| Compound | Space group | Case | Functional | Result |
|---|---|---|---|---|
| MgSi0.25Ge0.75P2 | I-42d, No. 122 | random alloy | HSE06 hybrid DFT | theoretical band gap 2.1 eV |
| C16H12N2NiO5 | P-1, No. 2 | - | r²SCAN+rVV10 | energy above hull 184 meV/atom; cohesive energy 5.31 eV/atom; density 1.70 g/cm³ |